DFT results

compound  symmetry  case  theory  remark  result
PdS2O7  P21/c  neutral O vacancy, site 4e at 0.25 0.75 0.71, O-rich  r2SCAN  -  E_f (unrelaxed) 2.68 eV; change in net magnetisation 0.0 μ_B
tetragonal Ag2MgSnS4  P-42m  neutral Mg vacancy, Mg-rich  r2SCAN  -  E_f (unrelaxed) 5.24 eV; change in net magnetisation 0.0 μ_B
rhombohedral In3GaO6  R-3  neutral Ga vacancy, Wyckoff 3a, (x, y, z) = (0, 0, 0), Ga-rich chemical potentials  r2SCAN  -  E_f (unrelaxed) 11.09 eV; change in net magnetisation 1 μ_B
tetragonal LaYCu2O2Te2  P4mm  neutral La vacancy, La-rich  r2SCAN  -  E_f (unrelaxed) 8.57 eV
LaTiGe  P4/nmm  neutral Ti vacancy, Ti-rich  r2SCAN  -  E_f (unrelaxed) 2.16 eV; change in net magnetisation 1.8 μ_B
cubic Fe2AlGe  Fm-3m  neutral Al vacancy, Al-rich  r2SCAN  ends as Fe on Al's site beside a vacancy of Fe  E_f (unrelaxed) 1.48 eV; change in net magnetisation 1.2 μ_B
cubic Co21Sn2B6  Fm-3m  neutral Sn vacancy, Sn-rich  r2SCAN  -  E_f (unrelaxed) 2.36 eV
cubic Pd3In7  Im-3m  neutral In vacancy, 12d site (0.25, 0, 0.5), In-rich conditions  r2SCAN  -  E_f (unrelaxed) 1.83 eV; change in net magnetisation 0.0 μ_B